With r2SCAN, we obtain for a He interstitial defect (He_i) in monoclinic Hf5Ti2N8 in No. 12 a net spin moment change of the simulation cell after inserting one helium atom of 0.00 Bohr magnetons.